DFT results

* Mo2TaTi [P2/m]: EAM (force field) unit cell volume 66.26 Å³, number of formula units Z 1, volume per atom 16.57 Å³
* CoSc2 [I4/mcm]: optB88-vdW unit cell volume 219.0 Å³, number of atoms in the cell 12